With r2SCAN+rVV10, we obtain for BeK₂O₂ [P2₁/c] a magnetic moment per formula unit of 0.00 μB. With r2SCAN+rVV10, we obtain for CsCl-type AgY a total magnetic moment of 0.00 μB per formula unit. With PBEsol, we obtain for Ba2YCu3O7 [Pmmm] a total spin moment of 0.00 μB per formula unit. Calculations on TaLu₂NaO₆ [P2₁] with r2SCAN+rVV10 yield a M_tot per f.u. of 0.00 μ_B. Calculations on Mn₂Se₃ [R3̄] with optB88-vdW yield a total magnetic moment of 5.38 μB per formula unit. Calculations on CoFeMn₂P₂ [Pmc2₁] with PBE (remark: other calculations of this phase find no net moment) yield a net moment of 5.73 μB/formula unit. Calculations on Cd₂Li [P6₂22] with r2SCAN yield a M_tot per f.u. of 0.00 μ_B. Calculations on MoV₂TaO₆ [R3] with PBEsol (remark: doubtful; other calculations of this phase find no net moment) yield a net moment per formula unit of 3.00 μB. Calculations on CoCl₂ [Cmce] with PBE yield a total spin moment per formula unit of 0.00 μB. Calculations on Cu₂NiW [Pmm2] with r2SCAN yield a M_tot per f.u. of 0.00 μ_B. Calculations on YbMgSn [Pnma] with r2SCAN yield a magnetic moment of 0.00 μB/formula unit. Calculations on Sr₂Na₃SbO₆ [Fddd] with r2SCAN yield a total magnetic moment of 0.00 μB per formula unit.